Calculated properties

BaCrSb2 (space group I4/mmm, tetragonal); GGA-PBEsol; volume of the conventional unit cell: 460.2 Å³; number of atoms in the cell: 16
PbAl2HfSe6 (space group R-3, rhombohedral); HSE; volume of the conventional unit cell (hexagonal axes, Z = 3): 797.8 Å³
YScAg4 (space group P4/mmm, tetragonal); r²SCAN; volume of the conventional unit cell: 119.3 Å³; number of formula units Z: 1
K3NaH2O2Cl2 (space group Pm, monoclinic); r²SCAN; volume of the conventional unit cell: 197.4 Å³; number of formula units Z: 1; volume per atom: 19.74 Å³
InB6Sb7 (space group R3m, rhombohedral); GGA-PBE; volume of the conventional unit cell (hexagonal axes): 879.5 Å³; number of formula units Z: 3
HfMoC (space group P3m1, trigonal); GGA-PBE; volume of the conventional unit cell: 42.67 Å³; number of atoms in the cell: 3; volume per atom: 14.22 Å³
beta-lead(II) tellurite; r2SCAN+rVV10; volume of the conventional unit cell (Z = 4): 333.4 Å³; volume per atom: 16.67 Å³
BaTa2O6 (space group P4/mmm); GGA-PBEsol; volume of the conventional unit cell (Z = 1): 126.6 Å³
Pb2TeBr2 (space group C2/m); r2SCAN+rVV10; volume of the conventional unit cell: 348.1 Å³; number of formula units Z: 2; volume per atom: 34.81 Å³
V2NbIr3 (space group P4/mmm); HSEsol; volume of the conventional unit cell: 83.32 Å³; number of formula units Z: 1
Mn3NiSe6 (space group R-3, rhombohedral); MACE-MPA-0 (machine-learned potential); volume of the conventional unit cell (hexagonal axes): 593.0 Å³; number of formula units Z: 3
Ni3CuSn2 (space group P6/mmm); LDA; volume of the conventional unit cell (Z = 1): 90.33 Å³
Sc3SiB6 (space group Imma, orthorhombic); r²SCAN; volume of the conventional unit cell: 434.8 Å³; number of atoms in the cell: 40
Hf7Si (space group I4/mmm); GGA-PBEsol; volume of the conventional unit cell (Z = 2): 323.6 Å³; volume per atom: 20.23 Å³
Zr5ScC3 (space group Cm); HSE; volume of the conventional unit cell (Z = 2): 309.7 Å³
BeSe (space group P42/mnm); GGA-PBEsol; volume of the conventional unit cell (8 atoms): 142.4 Å³
LaNiCu2Al4 (space group R-3m, rhombohedral); r²SCAN; volume of the conventional unit cell (hexagonal axes): 402.2 Å³; number of atoms in the cell: 24
ZrNiSi2 (space group Pmn2_1, orthorhombic); GGA-PBE; volume of the conventional unit cell: 115.9 Å³; number of formula units Z: 2
BaSrTi2O6 (space group P4/mmm); MACE-MPA-0+D3(BJ) (machine-learned potential); volume of the conventional unit cell (10 atoms): 124.4 Å³
TmAl3C3 (space group P6_3/mmc, hexagonal); r²SCAN; volume of the conventional unit cell (Z = 2): 171.2 Å³
Te2As2Se (space group R-3m, rhombohedral); r2SCAN+D3(BJ); volume of the conventional unit cell (hexagonal axes): 396.8 Å³; number of formula units Z: 3; volume per atom: 26.45 Å³
vacancy-ordered double perovskite cesium chlorostannate; PET-MAD-S 1.6+D3(BJ) (machine-learned potential); volume of the conventional unit cell: 1100 Å³; number of atoms in the cell: 36
Sn2SeI2 (space group P-3m1); r2SCAN+rVV10; volume of the conventional unit cell: 173.8 Å³; number of formula units Z: 1
MgMn2Zn4O7 (space group R3m, rhombohedral); r²SCAN (remark: not the ground state); volume of the conventional unit cell (hexagonal axes): 513.9 Å³; number of atoms in the cell: 42
Na3Cr2TiSe6 (space group C2/m); r²SCAN; volume of the conventional unit cell: 505.4 Å³; number of atoms in the cell: 24; volume per atom: 21.06 Å³
3R-NbS2 (space group R3m); LDA; volume of the conventional unit cell (hexagonal axes, Z = 3): 161.8 Å³; volume per atom: 17.98 Å³
ferric antimonate (FeSbO4) (space group P2/c, monoclinic); HSE; volume of the conventional unit cell (12 atoms): 130.2 Å³
V15AgC8 (space group Cm, monoclinic); r²SCAN; volume of the conventional unit cell: 526.6 Å³; number of formula units Z: 2; volume per atom: 10.97 Å³
AgFeSb (space group P4/nmm); HISS; volume of the conventional unit cell: 116.6 Å³; number of formula units Z: 2
bismuth antimonide (BiSb) (space group R3m, rhombohedral); optB86b-vdW; volume of the conventional unit cell (hexagonal axes): 200.5 Å³; number of atoms in the cell: 6; volume per atom: 33.42 Å³
ZrTi3N2 (space group Amm2, orthorhombic); TM; volume of the conventional unit cell: 158.7 Å³; number of formula units Z: 2
3R-YCuO2; PET-OMAD-S (machine-learned potential); volume of the conventional unit cell (hexagonal axes): 180.5 Å³; number of formula units Z: 3; volume per atom: 15.05 Å³